DFT results

Q: What does r2SCAN+rVV10 give for fcc nickel(110) on a cubic gallium antimonide (110) substrate?
A: The shortest distance across is 2.40 Å and the interface dipole is -0.0627 eV.

Q: What does r2SCAN+rVV10 give for C2/m As2Te3(001) on Cmm2 V2MoO8(010)?
A: The shortest distance across is 1.79 Å.

Q: What does r2SCAN+rVV10 give for hexagonal ruthenium(10-10) on an orthorhombic Bi$_2$TeO$_5$(100) substrate?
A: The shortest distance across is 2.03 Å and the interface dipole is 0.82 eV.

Q: What does r2SCAN+rVV10 give for tetragonal MnPd(001) on a tetragonal barium orthostannate (001) substrate?
A: The shortest distance across is 3.48 Å and the interface dipole is 1.40 eV.

Q: What does r2SCAN+rVV10 give for orthorhombic LaRh(010) on a tetragonal zinc germanium arsenide (100) substrate?
A: The shortest distance across is 2.46 Å and the interface dipole is -1.57 eV.

Task: estimate the r2SCAN+rVV10 result for cubic ZrRu(110) on an orthorhombic AlGaN$_2$(100) [wurtzite (11-20)] substrate, lattice match 4.
Answer: shortest distance across 2.11 Å and interface dipole -0.0991 eV

Task: estimate the r2SCAN+rVV10 result for anti-ThCr2Si2-type La$_2$BiO$_2$(101) on a cubic lead sulfide (111) substrate.
Answer: shortest distance across 2.69 Å

Q: What does r2SCAN+rVV10 give for tetragonal VNi$_3$(101) on a cubic indium arsenide (110) substrate?
A: The shortest distance across is 2.34 Å and the interface dipole is 0.317 eV.

Task: estimate the r2SCAN+rVV10 result for silica(001) [I-42d] on a cubic lithium bromide (100) substrate.
Answer: shortest distance across 1.77 Å

Q: What does r2SCAN+rVV10 give for face-centered cubic aluminum(100) on a cubic copper tantalum sulfide (100) substrate?
A: The shortest distance across is 2.49 Å.

Task: estimate the r2SCAN+rVV10 result for tetragonal tungsten disilicide (110) on a rhombohedral bismuth telluride (0001) substrate.
Answer: shortest distance across 2.76 Å

Q: What does r2SCAN+rVV10 give for face-centered cubic palladium(111) on a cubic beryllium selenide (111)A substrate?
A: The shortest distance across is 2.29 Å and the interface dipole is 1.03 eV.

Q: What does r2SCAN+rVV10 give for face-centered cubic aluminum(100) on an orthorhombic Ba$_5$Sb$_4$(001) substrate, lattice match 2?
A: The shortest distance across is 2.67 Å and the interface dipole is 1.96 eV.

Task: estimate the r2SCAN+rVV10 result for tetragonal Ta$_2$Se(001) on a tetragonal tristrontium silicate (101) substrate.
Answer: shortest distance across 2.14 Å and interface dipole 0.522 eV

Q: What does r2SCAN+rVV10 give for titanium disilicide (010) [Cmcm] on a tetragonal InGaAs$_2$(100) [zincblende (110)] substrate?
A: The shortest distance across is 2.41 Å and the interface dipole is -1.02 eV.

Task: estimate the r2SCAN+rVV10 result for face-centered cubic palladium(111) on a hexagonal molybdenum diselenide (0001) substrate.
Answer: shortest distance across 2.48 Å and interface dipole 0.433 eV

Task: estimate the r2SCAN+rVV10 result for chalcopyrite copper indium telluride (001) on a cubic gallium antimonide (100) substrate, lattice match 2.
Answer: shortest distance across 2.51 Å

Q: What does r2SCAN+rVV10 give for tetragonal Nb$_5$Se$_4$(110) on a monoclinic boron carbide (010) substrate?
A: The shortest distance across is 2.03 Å.

Task: estimate the r2SCAN+rVV10 result for rhombohedral Zr$_3$O(0001) on a palmierite-type barium orthovanadate (0001) substrate.
Answer: shortest distance across 2.28 Å and interface dipole 3.82 eV

Q: What does r2SCAN+rVV10 give for trigonal platinum diselenide (0001) on a tetragonal AlGaAs$_2$(112) [zincblende (110)] substrate?
A: The shortest distance across is 2.55 Å and the interface dipole is 0.15 eV.

Q: What does r2SCAN+rVV10 give for cubic titanium nitride (100) on a cubic potassium zinc fluoride (100) substrate?
A: The shortest distance across is 2.07 Å and the interface dipole is -0.0114 eV.

Task: estimate the r2SCAN+rVV10 result for hexagonal LaCu$_2$(10-11) on a cubic strontium titanate (100) substrate.
Answer: shortest distance across 2.51 Å and interface dipole -0.798 eV

Task: estimate the r2SCAN+rVV10 result for 3C-Ag(100) on a triclinic HZO(110) [baddeleyite (110)] substrate, lattice match 2.
Answer: shortest distance across 2.39 Å and interface dipole 0.717 eV

Task: estimate the r2SCAN+rVV10 result for rutile-type iridium oxide (110) on a cubic magnesium stannide (110) substrate.
Answer: shortest distance across 1.94 Å and interface dipole 2.30 eV